Calculated properties

According to r²SCAN, intermetallic Y8RuZn2 (C2/m, #12) has a mean Bader basin volume V_Bader of Y of 21.5 Å3, a mean Bader basin volume V_Bader of Ru of 44.6 Å3 and a mean Bader basin volume V_Bader of Zn of 37.8 Å3.